| formula | space group | system | functional | remark | result |
|---|---|---|---|---|---|
| MgB4O7 | No. 63 | T = 300 K | r2SCAN meta-GGA | - | κ_L along a 32 W/m-K; phonon thermal conductivity along b 34 W/m-K; lattice thermal conductivity κ_l in the c direction 44 W/m-K |
| ordered Sc2In0.5Ga0.5C | No. 187 | - | r2SCAN meta-GGA | - | mean Bader charge on scandium atoms 1.64 e; mean Bader charge on indium atoms -0.98 e; mean Bader charge on gallium atoms -1.15 e; mean Bader charge on carbon atoms -2.23 e |
| Rb4Bi2O5 | No. 8 | - | r2SCAN meta-GGA | - | theoretical energy band gap 3.3 eV |
| Mn(HSO4)2·H2O | No. 14 | - | r2SCAN+U+rVV10 | - | electron occupation of the 3d subshell per manganese atom 5.1; Mn 3d-band center vs. VBM (occupied states) -1.76 eV; electron occupation of the 1s subshell per hydrogen atom 0.4; H 1s-band center vs. VBM (occupied states) -8.60 eV; electron occupation of the 3p subshell per sulfur atom 1.3; S 3p-band center vs. VBM (occupied states) -7.45 eV |
| BaCaLa2Rh | P4/mmm | - | r2SCAN meta-GGA | - | main component V_zz of the EFG tensor at Rh -17.6 ×10²¹ V/m²; (V_xx − V_yy)/V_zz at the Rh site 0.00 |
| SrLaNiRuO6 | No. 7 | - | r2SCAN+U | - | magnetization M 0.0 Bohr magnetons per atom |
| CClN | No. 59 | at a pressure of 3 GPa | DFT-LDA | - | CBM effective mass 0.74 m_e |
| BaCuS3 | No. 4 | (010) surface plane, BaCuS-terminated, with S beneath | r2SCAN+rVV10 | - | work function 4.0 eV |
| YZr4N5 | No. 166 | - | r2SCAN meta-GGA | - | theoretical energy band gap 0.0 eV |
| VFe6Ni7 | No. 123 | at a pressure of 1.5 GPa | r2SCAN meta-GGA | - | volume 11 Å3/atom |
| CoAsO4 | I41md | - | r2SCAN+U | - | electron DOS effective mass 0.87 m_e; CB effective density of states at 300 K 2e+19 cm^-3; spacing of the two lowest CBs 0.00 eV; hole effective mass m_h* 3.9 m_e; m_dh* 5.7 m_e; VB effective density of states at 300 K 3.4e+20 cm^-3 |
| Cu3Al5 | No. 35 | - | HSE06 hybrid DFT | - | theoretical energy band gap 0.0 eV |
| SrGaAlTe2S2 | No. 30 | - | DFT (PBEsol) | - | one-third of the trace of the high-frequency dielectric tensor 6.736; n_avg (long-wavelength limit, mean over directions) 2.595 |
| Sb3Se4 | C2/m | - | r2SCAN+rVV10 | - | DOS(E_F) 0.27 per eV per atom |
| amorphous Ti0.3333O0.6667 | - | Lu(Ti) defect, averaged over sites | HSE06 hybrid DFT | this method failed its lab check; a learned potential made the glass | (0/-) charge transition level above the VBM 1.10 eV; (0/-) charge transition level below the CBM 3.14 eV |
| CsCuRhCl6 | No. 5 | - | r2SCAN+rVV10 | - | magnetization M 0.1 Bohr magnetons per atom |